Computed values

crystal	space group	theory	result
rhombohedral Cl1 F2 K1	R-3m, #166	PBEsol	unit cell volume (hexagonal axes, Z = 3) 275.5 Å³
tetragonal Ba2 O1 Po1	P4/nmm, #129	PET-MAD-S 1.6 (machine-learned potential)	unit cell volume 262.0 Å³; number of atoms in the cell 8
tetragonal Ge4 Zr5	P4_12_12, #92	r²SCAN	unit cell volume 695.5 Å³; number of atoms in the cell 36; volume per atom 19.32 Å³
hexagonal B2 Rh3 Y1	P6/mmm, #191	r²SCAN	unit cell volume (Z = 1) 78.66 Å³
cubic Ge6 Mn20 Nd3	Fm-3m, #225	PBE	unit cell volume 1727 Å³; number of atoms in the cell 116; volume per atom 14.89 Å³
tetragonal Ag1 La1 Mg4	P4/mmm, #123	HSE06	unit cell volume 143.9 Å³; number of formula units Z 1
PrMgPt	P-62m	r²SCAN	unit cell volume 206.8 Å³; number of atoms in the cell 9
tetragonal Os1 Si3 Th1	I4mm, #107	SevenNet-l3i5 (machine-learned potential)	unit cell volume (Z = 2) 181.1 Å³
orthorhombic Bi1 Cu2 S3	Fdd2, #43	r²SCAN	unit cell volume (Z = 16) 2002 Å³
cubic Ge6 Os7 Sc4	Im-3m, #229	r²SCAN	unit cell volume (34 atoms) 537.9 Å³; volume per atom 15.82 Å³
tetragonal Ni5 Ru4	I4/mmm, #139	HSE06	unit cell volume (Z = 2) 212.3 Å³
SrCa2Al4O9	R32	PBEsol	unit cell volume (hexagonal axes) 508.2 Å³; number of formula units Z 3
rhombohedral ordered InTe0.5Se0.5	R-3m, #166	PET-MAD-S 1.6 (machine-learned potential)	unit cell volume (hexagonal axes) 333.0 Å³; number of atoms in the cell 12; volume per atom 27.75 Å³
rhombohedral ordered In0.4Al0.6N	R3m, #160	CHGNet 0.3.0 (machine-learned potential)	unit cell volume (hexagonal axes) 381.1 Å³; number of atoms in the cell 30
triclinic C4 Mn3 Na1 O12	P-1, #2	r2SCAN+U	unit cell volume (20 atoms) 207.0 Å³
rhombohedral ordered Mg0.5Cd0.5S0.5Te0.5	R3m, #160	SCAN	unit cell volume (hexagonal axes, 24 atoms) 689.3 Å³
trigonal Ge5 Sn1	P3m1, #156	MS-B86bl	unit cell volume (6 atoms) 151.1 Å³; volume per atom 25.18 Å³
InAlSb2	P-4m2	MS0	unit cell volume 257.5 Å³; number of formula units Z 2; volume per atom 32.19 Å³
monoclinic Co4 Fe2 Pd1 Pt5	Cm, #8	PBEsol	unit cell volume 316.2 Å³; number of formula units Z 2; volume per atom 13.18 Å³
tetragonal C1 Si2	I-4m2, #119	r2SCAN+rVV10	unit cell volume 155.8 Å³; number of atoms in the cell 12
rhombohedral ordered Ga0.5Al0.5As	R3m, #160	r²SCAN	unit cell volume (hexagonal axes) 547.7 Å³; number of atoms in the cell 24
trigonal Ga1 Ge2 Sb1 Te5	P3m1, #156	rev-vdW-DF2	unit cell volume (Z = 1) 255.5 Å³
monoclinic Br6 Cu1 Os1	C2/m, #12	r2SCAN+rVV10	unit cell volume 430.6 Å³; number of formula units Z 2
triclinic Cu1 Mn2 O8 P2	P-1, #2	r2SCAN+U	unit cell volume (Z = 1) 153.7 Å³